DFT results

Formula; Symmetry; System; Functional; Remark; Result; expt.
2H-SiC; No. 186; under uniaxial strain of +0.8% in the [1-100] direction; hybrid DFT (HSE06); -; calculated Eg (direct) 5.047 eV; unstrained SiC (cubic, F-43m): smallest direct gap = 6.0 eV (300 K)
cubic Cs2TlIrCl6 (cesium thallium iridium chloride); No. 225; -; r²SCAN shifted to the HSE06 gap + SOC; -; "direct optical absorption onset E_onset at 10 μm⁻¹ 4.06 eV; optical absorption coefficient for vertical transitions at a wavelength of 589 nm 0.00 per μm; photovoltaic efficiency limit of a 0.5 μm film from direct optical transitions 3.0 %"; -
tetragonal CdGaAlS4 (cadmium gallium aluminum sulfide); No. 82; -; hybrid DFT (HSE06); -; calculated Eg^dir 3.62 eV; -
monoclinic InAlTe3 (indium aluminum telluride); No. 9; tin dopant on an indium site (Sn(In)); r²SCAN+rVV10 with HSE06 band edges; -; full width at half maximum of the emission band at 300 K for hole capture at charge 0 0.29 eV; -
HgZn4Te4S; I-4; -; DFT-LDA; without LO-TO splitting; maximum zone-center phonon frequency (no LO-TO splitting) 297 cm-1; -
Lu2Hf2O7; C2/m; at 300 K; DFT (r2SCAN); -; "a-axis κph within one 100 nm crystallite 3.3 W/m-K; phonon thermal conductivity in the b direction inside one 100 nm grain 3.0 W/m-K; lattice thermal conductivity along the c axis within a single 100 nm grain 2.9 W/m-K"; -
Sc0.5Bi0.5VO4; I41/amd; random alloy; DFT (r2SCAN); -; "alloy formation energy relative to the end members 22.1 meV atom⁻¹; ΔH_mix/[x(1 − x)] 0.530 eV per shared site; crystal density 5.14 g/cm³; deviation from Vegard's law, (V − V_Vegard)/V_Vegard 0.3 %"; -
TaW5Mo6; Immm; neutral Mo vacancy (next to 2 Ta and 6 W), 24-atom cell, from the pure elements; PET-MAD-S 1.6 (machine-learned potential); -; defect formation enthalpy ΔHf 3.35 eV; -
tetragonal Ti2FeCo intermetallic; No. 123; -; DFT (r2SCAN); -; "CIE 1976 lightness 77; CIE 1976 a* coordinate 2; b* 1; C* 2"; -
tetragonal Ga2CuAsSe2; No. 119; oxygen dopant on an arsenic site (O(As)), Δμ at the growth limit of lowest defect ΔHf; r²SCAN with HSE06 band edges; -; "defect formation energy ΔHD,q (q = -1, EF = EV) 2.73 eV; defect formation energy ΔHD,q (q = -2, EF = EV) 4.60 eV"; -
wurtzite CdO; P63mc; -; DFT (PBEsol); -; wavenumber of the lowest-lying optical phonon at the Brillouin zone centre (negative if imaginary) 55.00 cm-1; -
perovskite KCoF3; Pm-3m; -; r²SCAN+U; -; net magnetization 0.00 μB per atom; -